Simulation summary

YCuOSe (P4/nmm), Y on Cu's site, in the growth that favours it most
functional: r2SCAN with HSE06 band edges
defect formation energy at the valence band maximum (q = -4): 13.93 eV

C (Fd-3m), As on C's site next to interstitial C
functional: HSE06
net spin moment at charge +2: 1 Bohr magnetons
net spin moment at charge 0: 1 Bohr magnetons
net spin moment at charge -1: 0 Bohr magnetons